Computed values

At the r2SCAN meta-GGA level, Ag1 Al2 Ga8 (P4/mmm) shows a volume-normalized absorption cross section of a small nanosphere in water (400–700 nm) of 2.8 μm²/μm³ and a volume-normalized absorption cross section of a small nanosphere in water (700–1350 nm) of 0.98 μm²/μm³.
According to r²SCAN+rVV10 and r²SCAN, Au2 Ba1 Se4 Sn1 (C222<sub>1</sub>) has a peak electromechanical coupling k² of the shear thickness mode of 0.2 %, a max. e31,f (clamped film) of 0.07 C m⁻² and an energy-harvesting figure of merit FOM_max of 0.05 GPa.
At the r2SCAN meta-GGA level, Ca1 S4 Sc2 (Pnma) (at 600 K) shows a median v<sub>g</sub> (heat carriers, lowest-κ direction) of 2.1 km/s and a median heat-carrier lifetime in the least thermally conductive direction of 2.7 ps.
According to HSE06 hybrid DFT, Hg1 I2 Zr1 (R3m) has a calculated E<sub>gap</sub> of 0.87 eV.